Crystal, Space group, Functional, N 2p orbital occupancy per atom, DOS-weighted average of E − E_VBM over occupied N 2p states [eV], H 1s orbital occupancy per atom, DOS-weighted average of E − E_VBM over occupied H 1s states [eV], Re 5d orbital occupancy per atom, DOS-weighted average of E − E_VBM over occupied Re 5d states [eV]
C13H15BrNO5Re, P-1, r2SCAN+rVV10, 3.6, -5.38, 0.7, -5.69, 5.7, -2.26